Simulation summary

At the r²SCAN level, Ti₂ScN₃ (#71) shows an energy below which phonons contribute half of the electrical resistivity at 77 K of 23 meV.

According to r²SCAN, Sr5Al9 (R-3m) has an energy below which phonons contribute half of the electrical resistivity at 77 K of 18 meV.

According to r²SCAN, MgCa₂Sr₂ (#139) has an energy below which phonons contribute half of the electrical resistivity at 77 K of 8.9 meV.

According to PBEsol+SOC, TaTi₃C₄ (#221) has an energy below which phonons contribute half of the electrical resistivity at 77 K of 20 meV.